{"formula": "a-Si0.8Mg0.2O1.8/InGaP2", "xc": "r²SCAN with hybrid band edges", "remark": "a learned potential made the glass; this method failed its lab check", "conduction band offset (insulator minus the semiconductor) [eV]": 3.381, "valence band offset (barrier for holes from the semiconductor into the insulator) [eV]": 3.585}
{"formula": "P21/m MoTe2(001) on P-3m1 MgCl2(0001)", "xc": "r²SCAN+rVV10 with HSE06 band edges", "remark": "this method failed a lab check: a barrier's change between two metals on one substrate", "Ec − EF at the interface [eV]": 2.73, "EF − Ev at the interface [eV]": 4.27}
{"formula": "RhSi (111) [P2_13]/TiO2 (110) [P4_2/mnm]", "xc": "r²SCAN+rVV10 with HSE06 band edges", "remark": "this method failed a lab check: a barrier's change between two metals on one substrate", "Ec − EF at the interface [eV]": 0.428, "EF − Ev at the interface [eV]": 2.95}
{"formula": "In (101)/ML HfSe2 contact", "xc": "r²SCAN+rVV10 with HSE06 band edges", "remark": "this method failed a lab check: a barrier's change between two contacts, against spectra", "Ec − EF at the interface [eV]": 0.182, "EF − Ev at the interface [eV]": 0.954}
{"formula": "matlockite-structured LaOCl (001) with a Pd (001) overlayer", "xc": "r²SCAN+rVV10 with HSE06 band edges", "Ec − EF at the interface [eV]": 2.19}
{"formula": "Ga/InAlP2 (110) metal-semiconductor junction", "xc": "r²SCAN with HSE06 band edges", "remark": "this method failed a lab check: a barrier's change between two contacts on one III–V crystal; this method failed a lab check: a barrier's change between two nitrides or other such compounds on Si or Ge", "Ec − EF at the interface [eV]": 1.21, "EF − Ev at the interface [eV]": 1.02}
{"formula": "NbO/3C-SiC (001) metal-semiconductor junction", "xc": "r²SCAN with HSE06 band edges", "remark": "this method failed its lab check", "Ec − EF at the interface [eV]": -0.25, "EF − Ev at the interface [eV]": 2.47}
{"formula": "Pd (111) [Fm-3m]/AgInSe2 (101) [I-42d]", "xc": "r²SCAN+rVV10 with HSE06 band edges", "remark": "this method failed a lab check: a barrier's change between two metals on one substrate", "Ec − EF at the interface [eV]": 0.02, "EF − Ev at the interface [eV]": 0.86}
{"formula": "Ti2N/CdS (10-10) metal-semiconductor junction", "xc": "r²SCAN with HSE06 band edges", "remark": "this method failed its lab check", "Ec − EF at the interface [eV]": 0.06, "EF − Ev at the interface [eV]": 2.10}
{"formula": "Rh (100)/ML WSi2N4 contact", "xc": "r²SCAN+rVV10 with HSE06 band edges", "remark": "this method failed a lab check: a barrier's change between two contacts, against spectra", "Ec − EF at the interface [eV]": 1.033, "EF − Ev at the interface [eV]": 1.661}
{"formula": "PtSn on Ge(110)", "xc": "r²SCAN with HSE06 band edges", "remark": "this method failed its lab check", "Ec − EF at the interface [eV]": 0.69, "EF − Ev at the interface [eV]": -0.03}
{"formula": "a-Ga0.8Nb0.2O1.7/GaN", "xc": "r²SCAN with hybrid band edges", "remark": "a learned potential made the glass; this method failed a lab check: barrier for electrons", "conduction band offset (insulator minus the semiconductor) [eV]": 1.026}
{"formula": "Pnma Ru2Si(100) on R-3 SbI3(01-12)", "xc": "r²SCAN+rVV10 with HSE06 band edges", "remark": "this method failed a lab check: a barrier's change between two metals on one substrate", "Ec − EF at the interface [eV]": 0.78, "EF − Ev at the interface [eV]": 1.41}
{"formula": "Ti3C2Cl2/ML SnS contact", "xc": "r²SCAN+rVV10 with HSE06 band edges", "remark": "this method failed a lab check: a barrier's change between two contacts, against spectra", "Ec − EF at the interface [eV]": 1.565, "EF − Ev at the interface [eV]": 0.572}
{"formula": "orthorhombic perovskite-structured CaTiO3 (001) with a Pt (111) overlayer", "xc": "r²SCAN+rVV10 with HSE06 band edges", "Ec − EF at the interface [eV]": 0.837}
{"formula": "ErMg (110) [Pm-3m]/Cu2ZnGeS4 (103) [I-42m], lattice match 3", "xc": "r²SCAN+rVV10 with HSE06 band edges", "remark": "this method failed a lab check: a barrier's change between two metals on one substrate; 4f levels left out", "Ec − EF at the interface [eV]": 0.741, "EF − Ev at the interface [eV]": 0.920}
{"formula": "amorphous Al0.9Ge0.1O1.55 on Ge", "xc": "r²SCAN with hybrid band edges", "remark": "a learned potential made the glass; this method failed its lab check", "conduction band offset (insulator minus the semiconductor) [eV]": 2.369, "valence band offset (barrier for holes from the semiconductor into the insulator) [eV]": 4.023}
{"formula": "HfW2/Si (001) metal-semiconductor junction", "xc": "r²SCAN with HSE06 band edges", "remark": "this method failed its lab check", "Ec − EF at the interface [eV]": 0.30, "EF − Ev at the interface [eV]": 0.82}
{"formula": "CuSe2 (010) [Pnnm]/Ca2Nb2O7 (110) [Fd-3m]", "xc": "r²SCAN+rVV10 with HSE06 band edges", "remark": "this method failed a lab check: a barrier's change between two metals on one substrate", "Ec − EF at the interface [eV]": 1.37, "EF − Ev at the interface [eV]": 1.56}
{"formula": "Pd (111)/ML TiS3 contact", "xc": "r²SCAN+rVV10 with HSE06 band edges", "remark": "the sheet didn't stay whole; this method failed a lab check: a barrier's change between two contacts, against spectra", "Ec − EF at the interface [eV]": 0.387, "EF − Ev at the interface [eV]": 0.729}
{"formula": "RuO2 (110) [P4_2/mnm]/CdZnTe2 (001) [P-4m2] [zincblende (100)]", "xc": "r²SCAN+rVV10 with HSE06 band edges", "remark": "this method failed a lab check: a barrier's change between two metals on one substrate", "Ec − EF at the interface [eV]": 0.353, "EF − Ev at the interface [eV]": 1.18}
{"formula": "P42/mnm RuO2(100) on Fm-3m Li2Te(110), fit 4", "xc": "r²SCAN+rVV10 with HSE06 band edges", "remark": "this method failed a lab check: a barrier's change between two metals on one substrate", "Ec − EF at the interface [eV]": 2.53, "EF − Ev at the interface [eV]": 0.390}
{"formula": "Ni2P/AlN (0001) metal-semiconductor junction", "xc": "r²SCAN with HSE06 band edges", "remark": "this method failed its lab check", "Ec − EF at the interface [eV]": 2.29, "EF − Ev at the interface [eV]": 3.32}
{"formula": "ZrAs on 4H-SiC(0001)", "xc": "r²SCAN with HSE06 band edges", "remark": "this method failed its lab check", "Ec − EF at the interface [eV]": 1.36, "EF − Ev at the interface [eV]": 1.77}
{"formula": "IrO2 (110) [P4_2/mnm]/MgO (100) [Fm-3m]", "xc": "r²SCAN+rVV10 with HSE06 band edges", "remark": "this method failed a lab check: a barrier's change between two metals on one substrate", "Ec − EF at the interface [eV]": 4.48, "EF − Ev at the interface [eV]": 2.21}
{"formula": "V2AlC (10-10) [P6_3/mmc]/SrSe (100) [Fm-3m]", "xc": "r²SCAN+rVV10 with HSE06 band edges", "remark": "this method failed a lab check: a barrier's change between two metals on one substrate", "Ec − EF at the interface [eV]": 0.84, "EF − Ev at the interface [eV]": 2.10}
{"formula": "Ta4AlC3 (0001) [P6_3/mmc]/AlN (11-20) [P6_3mc], lattice match 3", "xc": "r²SCAN+rVV10 with HSE06 band edges", "remark": "this method failed a lab check: a barrier's change between two metals on one substrate", "Ec − EF at the interface [eV]": 2.24, "EF − Ev at the interface [eV]": 3.41}
{"formula": "ScAl3 (110) [Pm-3m]/Rb2O (110) [Fm-3m], lattice match 3", "xc": "r²SCAN+rVV10 with HSE06 band edges", "remark": "this method failed a lab check: a barrier's change between two metals on one substrate", "Ec − EF at the interface [eV]": 0.572, "EF − Ev at the interface [eV]": 2.17}
{"formula": "Pb (111)/ML WS2 contact", "xc": "r²SCAN+rVV10 with HSE06 band edges", "remark": "this method failed a lab check: a barrier's change between two contacts, against spectra", "Ec − EF at the interface [eV]": 0.415, "EF − Ev at the interface [eV]": 1.651}
{"formula": "Pt on diamond(110)", "xc": "r²SCAN with HSE06 band edges", "remark": "this method failed its lab check", "Ec − EF at the interface [eV]": 4.07, "EF − Ev at the interface [eV]": 1.22, "experimental value": "Pt on C (diamond): Schottky barrier for holes 2 eV (film, oxidised surface, B-doped CVD layer)"}
{"formula": "Nb2Se3/Si (111) metal-semiconductor junction", "xc": "r²SCAN with HSE06 band edges", "remark": "this method failed its lab check", "Ec − EF at the interface [eV]": 0.69, "EF − Ev at the interface [eV]": 0.43}
{"formula": "I41md TaAs(101) on P-1 Fe3Al2Si3(001)", "xc": "r²SCAN+rVV10 with HSE06 band edges", "remark": "this method failed a lab check: a barrier's change between two metals on one substrate", "Ec − EF at the interface [eV]": 0.84, "EF − Ev at the interface [eV]": 0.16}